First-principles data

r2SCAN gives KInSn (Pnma) a unit cell volume (Z = 4) of 377.2 Å³ and a volume per atom of 31.43 Å³. GAM gives NaAg$_{3}$ZrS$_{4}$ (P$\bar{4}$3m, cubic) a conventional cell volume of 247.7 Å³, a number of formula units Z of 1 and a volume per atom of 27.52 Å³. r2SCAN predicts that Al2NdGe2 (P-3m1) has a unit-cell volume (Z = 1) of 109.1 Å³ and a volume per atom of 21.82 Å³. r2SCAN gives Al$_{38}$VN$_{39}$ (Cm, monoclinic) a volume of the unit cell of 1630 Å³ and a number of formula units Z of 2. MACE-MPA-0 (machine-learned potential) gives Co2N (Pnnm) a unit cell volume (Z = 2) of 54.78 Å³. HSEsol gives MoCrAs2P2 (Cm) a cell volume of 169.3 Å³, a number of formula units Z of 2 and a volume per atom of 14.11 Å³. PET-OMat-S (machine-learned potential) gives PbZnSnS3 (P3m1) (remark: doubtful: it relaxed to a cell whose proportions differ from the given one's by over 8%) a cell volume V (6 atoms) of 147.3 Å³ and a volume per atom of 24.55 Å³. r2SCAN gives LuPb$_{2}$ (Cmcm, orthorhombic) a unit cell volume (Z = 4) of 329.3 Å³. HSE06 predicts that SrAl$_{2}$C$_{2}$ (P$\bar{3}$m1, trigonal) has a volume of the conventional unit cell (Z = 1) of 70.10 Å³ and a volume per atom of 14.02 Å³. PBEsol predicts that fcc Ag has a cell volume V (4 atoms) of 66.75 Å³. HSE06 gives TlTiSbO$_{6}$ (P312, trigonal) a unit-cell volume (9 atoms) of 109.4 Å³ and a volume per atom of 12.16 Å³. MACE-MPA-0 (machine-learned potential) predicts that MoAs$_{2}$ (P6$_{3}$/mmc, hexagonal) (remark: doubtful: it relaxed to a cell whose proportions differ from the given one's by over 8%) has a volume of the conventional unit cell (Z = 2) of 111.9 Å³. WC predicts that Ti$_{2}$AlN (P6$_{3}$/mmc, hexagonal) has a unit cell volume of 103.5 Å³ and a number of formula units Z of 2. HISS gives AlAu$_{3}$ (Pm$\bar{3}$m, cubic) a cell volume V (4 atoms) of 67.03 Å³. PBEsol gives InGa$_{2}$PAs$_{2}$ (Imm2, orthorhombic) a volume of the unit cell (12 atoms) of 282.4 Å³. PBEsol gives MgCd$_{2}$ZnO$_{4}$ (P3m1, trigonal) a cell volume (8 atoms) of 111.9 Å³. HSE06 predicts that TiZn$_{2}$Si (C2/m, monoclinic) has a volume of the conventional unit cell (Z = 2) of 113.7 Å³ and a volume per atom of 14.21 Å³. PET-OMat-S (machine-learned potential) gives LaAlO3 (I4/mcm) a unit cell volume of 222.5 Å³ and a number of atoms in the cell of 20. HSE06 gives SrBe$_{2}$P$_{2}$ (I4/mmm, tetragonal) a unit cell volume (10 atoms) of 167.1 Å³. r²SCAN+rVV10 gives L21 YbAu$_{2}$In a conventional cell volume (16 atoms) of 327.8 Å³. r²SCAN+rVV10 gives HfZr$_{2}$N (C222$_{1}$, orthorhombic) a unit-cell volume (Z = 4) of 285.8 Å³. r2SCAN gives raspite (PbWO$_{4}$) a cell volume of 363.8 Å³ and a number of formula units Z of 4. r2SCAN gives Re$_{3}$CN (P6$_{3}$mc, hexagonal) a unit-cell volume of 108.9 Å³, a number of atoms in the cell of 10 and a volume per atom of 10.89 Å³. r2SCAN gives Hf$_{2}$Ni$_{5}$N (Cmcm, orthorhombic) a volume of the unit cell (Z = 16) of 1546 Å³ and a volume per atom of 12.08 Å³.